Calculated properties

We ran r2SCAN+U on Ni5Ti3O12 (R3) and found that its computed energy gap is 0.96 eV.

We ran r2SCAN on Zr2S3 (P21/m, no. 11) and found that its computed energy gap is 0.00 eV.

We ran r2SCAN on MgNi8 (I4/mmm, no. 139) and found that its computed energy gap is 0.00 eV.

We ran CAM-B3LYP on Sr2YO3F (P4/nmm) and found that its computed energy gap is 7.64 eV.